First-principles data

With r2SCAN, we obtain for AsS₂SnY₄ [Imma] a Fermi-level density of states g(E_F) in the presence of SOC of 0.30 per eV per atom.

Calculations on NSr₂ [R3̄m] with optB86b-vdW yield a volume per atom of 28.8 Å³/atom.